First-principles data

crystal	symmetry	system	method	result
β-MgMoO$_4$	C2/m, No. 12	interstitial Mo (Mo$_{i}$), growth conditions most conducive to defect formation	r2SCAN with HSE06 band edges	formation energy with Fermi level at valence band top (charge +6) -6.34 eV; formation energy with Fermi level at valence band top (charge +5) -6.45 eV; formation energy with Fermi level at valence band top (charge +4) -5.72 eV; formation energy with Fermi level at valence band top (charge +2) -2.08 eV; formation energy with Fermi level at valence band top (charge +1) 1.10 eV
BaBiRuO$_6$	P312, No. 149	at a temperature of 600 K	r2SCAN	lattice thermal conductivity within one 100 nm grain (a) 1.9 W/(m K); lattice thermal conductivity within one 100 nm grain (b) 1.9 W/(m K); lattice thermal conductivity within one 100 nm grain (c) 1.2 W/(m K)